Computed values

When CsRhTe2 in P6_3/mmc, #194 (temperature: 600, bands: hse06, doping: 21) is calculated with Boltzmann transport at a constant relaxation time (r2SCAN's bands fitted to HSE06's, with spin-orbit coupling), the S (n-type, 10²¹ cm⁻³, 600 K, constant τ) is -93 μV K⁻¹, the inertial (conductivity) effective mass at 10²¹ electrons/cm³ and 600 K is 0.57 m₀, the electron complexity factor at 600 K and n = 10²¹ cm⁻³ is 5.0, the (S²σ)_max for electron doping (CRTA, τ = 10 fs, T = 600 K) is 47.6 μW/(cm K²), the doping-optimised n-type power factor along the most favourable axis at 600 K for a 10 fs scattering time is 57.3 μW/(cm K²) and the peak σS² along the most favorable axis relative to σS² along the least favorable axis at equal n-type doping (600 K) is 2.0.